Compound, Symmetry, Case, Method, Remark, Result
C₁₅H₁₅NO₄S, P1̄, -, hybrid DFT (HSE06), -, calculated band gap 3.94 eV
CrUSe4, P2/m, -, hybrid DFT (HSE06), -, calculated band gap 1.32 eV
silver hexafluorotitanate, P3̄1m, -, AM05, -, volume 14.7 Å³/atom
Ag₄NiF₇, P1̄, -, r2SCAN+U, -, elastic constant (C44) 6.8 GPa; elastic constant (C55) 17.0 GPa; elastic constant (C66) 24.1 GPa; elastic constant (C14) -8.4 GPa; elastic constant (C15) 18.7 GPa; elastic constant (C16) -24.3 GPa
Ba3CaRuO6, R-3c, "(01-12) surface, ending in half a plane of BaCa over O", DFT (r2SCAN), -, moment within spheres of topmost atoms (Ru) 1.20 μB
K₂NaGaP₂, Ibam, -, r2SCAN with spin–orbit coupling, -, undoped Seebeck coefficient with scattering by density of states (900 K) -961 μV/K
HfPt₈Cu₂, C2/m, -, DFT (r2SCAN), -, plasma frequency 2.89 eV; rms Fermi velocity 2.46 ×10⁵ m/s; resistivity times mean free path 18.0 ×10⁻¹⁶ Ω m²; lowest plasma frequency 2.69 eV; highest plasma frequency 3.05 eV; resistivity times mean free path along best axis 14.3 ×10⁻¹⁶ Ω m²
SrTe (100) covered by TaC (100), -, -, r2SCAN+rVV10, this method failed a lab check: work of separation, work of separation 0.67 J/m²